According to vdW-DF-C09, Ba4BiCl5 in Immm has a volume per atom of 36.8 Å^3/atom.